DFT results

Formula & Symmetry & Case & measured & Theory & Remark & Electrical resistivity at 300 K [μΩ·cm] \\
\hline
tetragonal WSi$_2$ & No. 139 & - & resistivity = 12.5 μΩ cm (tetragonal, C11) & DFT (r2SCAN) & - & 10 \\
Ti & No. 191 & +0.75% [11-20]/[0001] shear strain & unstrained Ti (phase not stated): resistivity = 42 μΩ cm (293 K, pure bulk) & DFT-PBEsol & - & 51 \\
YCdSi & No. 139 & - & - & DFT (r2SCAN) & - & 17 \\
ZrTiN2 & P4/mmm & 1 + 1 superlattice & - & DFT-PBEsol & doubtful & 20 \\
Pd & - & - & resistivity = 10.73 μΩ cm (polycrystal, 298 K) & DFT-PBEsol & - & 8 \\
AgPdSn$_2$ & No. 164 & - & - & DFT-PBEsol & - & 12 \\
MoTaC$_2$ & No. 164 & lattice fixed to that of MoVC$_2$ & - & DFT (r2SCAN) & - & 27 \\
blue gold (AuIn$_2$) & - & - & resistivity = 6.3 μΩ cm (273 K) & DFT (r2SCAN) & - & 8 \\
BaCd & Pm-3m & - & - & DFT (r2SCAN) & - & 27 \\
LiBaAuBiAs & No. 129 & - & - & DFT (r2SCAN) & - & 39 \\
rock-salt ZrN & Fm-3m & -3% biaxial strain in the (001) plane & unstrained ZrN (fcc, Fm-3m): resistivity = 21 μΩ cm & DFT (r2SCAN) & - & 13 \\
Sc$_2$Mg$_2$HgCd$_3$ & No. 160 & - & - & DFT (r2SCAN) & - & 12 \\
CaPd$_5$P & No. 123 & - & - & DFT-PBEsol & - & 11 \\
LaThP$_2$ & No. 166 & - & - & DFT (r2SCAN) & - & 17 \\
Li$_3$In$_2$ & No. 166 & - & - & DFT (r2SCAN) & - & 12 \\
LiYZn$_4$ & No. 65 & - & - & DFT (r2SCAN) & - & 28 \\
TiTaMo2 & Fm-3m & - & - & DFT-PBEsol & - & 12 \\
B2 ZrRu & Pm-3m & - & - & DFT (r2SCAN) & - & 6 \\
Zr7Sn & P4/mmm & - & - & DFT-PBEsol & - & 92 \\
Ru$_2$RhPt & No. 99 & - & - & DFT-PBEsol & - & 10 \\
Pt & - & at 1.5 gigapascals & Pt (Fm-3m) at ambient pressure: resistivity = 10 μΩ cm (293 K) & DFT-PBEsol & - & 8 \\
CuZn$_3$ & No. 194 & - & - & DFT-PBEsol & - & 4 \\
ordered ScMg$_{1.5}$Cd$_{1.5}$ & No. 115 & - & - & DFT-PBEsol & - & 13 \\
Pd$_5$CdP & No. 123 & - & - & DFT-PBEsol & - & 11 \\
rock-salt HfC & Fm-3m & +1% biaxial strain in the (110) plane & unstrained HfC (Fm-3m): resistivity = 37 μΩ cm (298 K) & DFT-PBEsol & - & 14 \\
A15 Mo$_3$Al & - & lattice fixed to that of Mo$_3$Si & unstrained Mo3Al (Pm-3n): resistivity = 45.9 μΩ cm (293 K) & DFT-PBEsol & - & 16 \\
AlB2-type ScB2 & P6/mmm & at 6 GPa & ScB2 (P6/mmm) at ambient pressure: resistivity = 55 μΩ cm (293 K, approximate, read from a figure) & DFT (r2SCAN) & - & 8 \\
B2 CoGa & No. 221 & - & - & DFT-PBEsol & - & 7 \\
AcPd$_3$ & No. 221 & - & - & DFT (r2SCAN) & - & 7 \\
Sc2GeTe & P-6m2 & - & - & DFT (r2SCAN) & - & 35 \\
Y2RhH2 & I4/mmm & - & - & DFT (r2SCAN) & - & 12 \\
L12 Pt$_3$In & - & biaxial ε$_∥$ = -1%, (001) plane & - & DFT-PBEsol & - & 19 \\